At the DFT-r2SCAN level, BaBi2O6 (P-31m) shows a calculated Kane energy of the transition across the least direct gap of 0.06 eV.